DFT results

Q: What does PBEsol+DMFT give for Al4PtNiCo4Ir2Ti4 (I-42m) (+1% uniaxial strain along [001])?
A: The Sommerfeld coefficient γ is 69.15 mJ/(mol K²).

Task: estimate the PBEsol+DMFT result for corundum-type Ti2O3 (R-3c).
Answer: Sommerfeld coefficient γ 7.385 mJ/(mol K²)